Formula  Space group  Functional  Cell volume V [Å³]  Number of formula units Z  Volume per atom [Å³]
NbPt3S3Se5  P3m1  r²SCAN+D3(BJ)  248.7  1  20.73